Calculated properties

Experiment gives HfC (Fm-3m) a formation enthalpy of -230.3 kJ/mol (B1, 298 K). Calculations on NaCl-type HfC with MACE-MPA-0 (machine-learned potential) yield a formation enthalpy of -1.03 eV per atom.
With r2SCAN+rVV10, we obtain for the (0001) surface of Cs2Pd4In3 in P-3m1 an E_vac − EF of 2.13 eV.
With r2SCAN, of the electrons alone, at long wavelengths, we obtain for Ba2CaCl6 in P-62m a refraction index of 1.783 and a refractive index anisotropy (Δn) of 0.027.
Calculations on NaMg4AlP4 in C2/m with r²SCAN yield a density of 2.23 g/cc, a decomposition energy (negative if stable) of 26 meV atom⁻¹ and a cohesive energy of 3.27 eV per atom.
With GGA-PBEsol, we obtain for a (110) film of NiAl (about 8 Å thick, with Fe for the outermost Al) a density of states within about 0.2 eV of the Fermi energy of 0.909 states/eV per atom, a spin polarization near EF of -45.40 % and a largest single-site spin moment (m_max) of 2.993 μ_B.
Calculations on NaCu2Ge2 in I4/mmm with r²SCAN yield a calculated bandgap energy of 0.00 eV.
In experiments on Sn (I41/amd) at ambient pressure, the longitudinal speed of sound is 3.32 km/s (298 K) and the transverse speed of sound is 1.67 km/s (293 K, isotropic solid). In experiments on Sn (gray, Fd-3m) at ambient pressure, the Debye temperature is 210 K (calorimetric, low-temperature limit). In experiments on Sn (tetragonal, I41/amd) at ambient pressure, the Poisson's ratio is 0.33 (298 K). Calculations on gray tin (Sn) (at 4 GPa) with GGA-PBEsol yield an isotropic Poisson ratio (VRH) of 0.337, an aggregate compressional wave velocity VP of 3.843 km s⁻¹, a transverse sound velocity vt of the polycrystalline aggregate of 1.905 km s⁻¹ and a Debye temperature from elastic constants of 199.8 K.
With r²SCAN, we obtain for LiRh in P-6m2 a density of 6.95 g/cc, a cohesive energy of 3.68 eV per atom and a total DOS at the Fermi energy of 0.54 per eV per atom.
When NbH (phase not stated) is measured, the density is 7.6 g/cm³. Calculations on NbH in Fm-3m with GGA-PBE yield a density of 7.73 g/cc, a decomposition energy (negative if stable) of 83 meV atom⁻¹, a cohesive energy of 4.75 eV per atom and a total DOS at the Fermi energy of 0.71 per eV per atom.
With HSE, we obtain for RbSrAs in Pnma a calculated bandgap energy of 1.89 eV.
With PBEsol, we obtain for Si: silicon with 1 B and 1 F added, and 3 Si removed, in charge state −1, structure 04f937 an energy change from the start of -0.13 eV.
Calculations on Dy2Cu2As in P6_3/mmc with GGA-PBEsol yield a full-QHA αV/3 at 300 K (PBEsol) of 10.6 ×10⁻⁶ K⁻¹, a PBEsol percentage of the other modes' thermal expansion cancelled at 300 K by phonons that stiffen on expansion of 9 % and an abs(mean αL) (PBEsol, 300 K) of 10.0 ×10⁻⁶ K⁻¹.
With r2SCAN+rVV10, we obtain for KAu5 in P6/mmm a max. eigenvalue of the ωp tensor of 6.68 eV and a range of the plasma energy ħω_p over all directions (highest minus lowest) of 1.64 eV.
With G0W0 from r2SCAN (with r2SCAN's spin-orbit coupling added), we obtain for RbAuO2 in Cmcm a calculated minimum direct band gap (G0W0+SOC) of 4.57 eV and a lowest direct bandgap relative to the fundamental bandgap (one-shot GW with spin-orbit interaction) of 0.46 eV.
Calculations on La2SiCl2 in P-3m1 with HSE yield a calculated bandgap energy of 0.66 eV.
With r2SCAN, for the best-conducting or the mean polarisation, we obtain for AcTe3S in P4/nmm (wavelength: 633, thickness: 10) a lowest plasmon energy (best-conducting or mean polarization) of 13.47 eV.